Computed values

Task: estimate the r²SCAN result for orthorhombic HfSi2Zr (Amm2).
Answer: convex hull distance ΔE_hull 3 meV/atom, E_coh per atom 6.26 eV per atom, electronic density of states at the Fermi level N(E_F) 0.23 per eV per atom, bare electronic specific heat coefficient γ 2.16 mJ/(mol K²), D_calc 7.85 g/cm^3 and formation energy per atom including spin-orbit coupling -0.917 eV per atom

Task: estimate the r²SCAN result for tetragonal BiPd6Ti (P4/mmm).
Answer: convex hull distance ΔE_hull 18 meV/atom, E_coh per atom 4.38 eV per atom, electronic density of states at the Fermi level N(E_F) 0.48 per eV per atom, bare electronic specific heat coefficient γ 8.96 mJ/(mol K²), D_calc 11.61 g/cm^3 and formation energy per atom including spin-orbit coupling -0.413 eV per atom

Task: estimate the r²SCAN result for triclinic Cu2Ni7Rh2 (P-1).
Answer: convex hull distance ΔE_hull 38 meV/atom, E_coh per atom 4.62 eV per atom, electronic density of states at the Fermi level N(E_F) 0.96 per eV per atom, bare electronic specific heat coefficient γ 24.9 mJ/(mol K²) and D_calc 9.85 g/cm^3

Task: estimate the r²SCAN result for Sc3Ga (P63/mmc).
Answer: convex hull distance ΔE_hull 27 meV/atom, E_coh per atom 4.11 eV per atom, electronic density of states at the Fermi level N(E_F) 0.72 per eV per atom, bare electronic specific heat coefficient γ 6.80 mJ/(mol K²) and D_calc 4.03 g/cm^3

Q: What does r²SCAN give for cubic Ba2NiPdZn6 (Fm-3m)?
A: The convex hull distance ΔE_hull is 57 meV/atom, the E_coh per atom is 2.45 eV per atom, the electronic density of states at the Fermi level N(E_F) is 0.33 per eV per atom, the bare electronic specific heat coefficient γ is 7.7 mJ/(mol K²) and the D_calc is 6.23 g/cm^3.

Q: What does r²SCAN give for monoclinic Ca2Co2Ge2N (C2/m)?
A: The convex hull distance ΔE_hull is 18 meV/atom, the E_coh per atom is 4.32 eV per atom, the electronic density of states at the Fermi level N(E_F) is 0.45 per eV per atom, the bare electronic specific heat coefficient γ is 7.42 mJ/(mol K²) and the D_calc is 5.19 g/cm^3.

Task: estimate the r²SCAN result for tetragonal Al6BaZn2 (P4/mmm).
Answer: convex hull distance ΔE_hull 65 meV/atom, E_coh per atom 3.07 eV per atom, electronic density of states at the Fermi level N(E_F) 0.33 per eV per atom, bare electronic specific heat coefficient γ 7.11 mJ/(mol K²) and D_calc 4.00 g/cm^3

Q: What does r²SCAN+rVV10 give for tetragonal La2PbSe (I4_1/amd)?
A: The convex hull distance ΔE_hull is 2 meV/atom, the E_coh per atom is 5.11 eV per atom, the electronic density of states at the Fermi level N(E_F) is 0.21 per eV per atom, the bare electronic specific heat coefficient γ is 2.00 mJ/(mol K²), the D_calc is 7.25 g/cm^3 and the formation energy per atom including spin-orbit coupling is -1.580 eV per atom.

Task: estimate the r²SCAN result for monoclinic As4HfNiPd3TiZr (Pm).
Answer: convex hull distance ΔE_hull 17 meV/atom, E_coh per atom 4.94 eV per atom, electronic density of states at the Fermi level N(E_F) 0.10 per eV per atom, bare electronic specific heat coefficient γ 2.8 mJ/(mol K²), D_calc 8.79 g/cm^3 and formation energy per atom including spin-orbit coupling -0.829 eV per atom

Task: estimate the r²SCAN result for tetragonal Hf4IrSi (P4/mcc).
Answer: convex hull distance ΔE_hull 94 meV/atom, E_coh per atom 6.91 eV per atom, electronic density of states at the Fermi level N(E_F) 1.09 per eV per atom, bare electronic specific heat coefficient γ 15.48 mJ/(mol K²), D_calc 13.46 g/cm^3 and formation energy per atom including spin-orbit coupling -0.718 eV per atom

Q: What does r²SCAN give for tetragonal NdScSi (I4/mmm)?
A: The convex hull distance ΔE_hull is 0.0 meV/atom, the electronic density of states at the Fermi level N(E_F) is 0.51 per eV per atom, the bare electronic specific heat coefficient γ is 3.63 mJ/(mol K²), the D_calc is 4.91 g/cm^3 and the μ_net without 4f moments is 0.99 μB per formula unit.

Q: What does r²SCAN give for monoclinic La3Mg7Pd4 (C2/m)?
A: The convex hull distance ΔE_hull is 39 meV/atom, the E_coh per atom is 3.40 eV per atom, the electronic density of states at the Fermi level N(E_F) is 0.60 per eV per atom, the bare electronic specific heat coefficient γ is 19.7 mJ/(mol K²) and the D_calc is 5.28 g/cm^3.